[PBEsol] SiGe in C2/c: cell volume V = 340.7 Å³, number of formula units Z = 8, volume per atom = 21.29 Å³
[r²SCAN] KO2 in P21/c: cell volume V = 202.1 Å³, number of atoms in the cell = 12
[r²SCAN] Na₂AgAsS₄ in I4̄: cell volume (Z = 2) = 370.8 Å³
[MACE-MPA-0 (machine-learned potential)] CdZnO₂ in P4/mmm: unit-cell volume = 48.23 Å³, number of formula units Z = 1, volume per atom = 12.06 Å³
[r²SCAN] Nb₂TcOs in Fm3̄m: unit cell volume = 255.7 Å³, number of formula units Z = 4, volume per atom = 15.98 Å³
[RPBE] GaSb in I-4m2: volume of the unit cell = 102.0 Å³, number of atoms in the cell = 4
[r²SCAN+U] Li₃Fe₅Cr₁₀O₂₄ in Cm: conventional cell volume (84 atoms) = 860.2 Å³, volume per atom = 10.24 Å³
[r²SCAN] Hf3Ni2Cu in Cmmm: cell volume V (12 atoms) = 192.6 Å³, volume per atom = 16.05 Å³
[r²SCAN] LaPt₂GaGe in I4mm: cell volume V = 196.3 Å³, number of atoms in the cell = 10
[optB86b-vdW] SnI₂ in Cmcm: volume of the conventional unit cell (Z = 8) = 988.1 Å³
[HSE03] Sn₃Si₆C in Imm2: cell volume (20 atoms) = 434.1 Å³
[EAM (force field)] TiCo₃Ni₅ in Imm2: cell volume = 208.4 Å³, number of formula units Z = 2, volume per atom = 11.58 Å³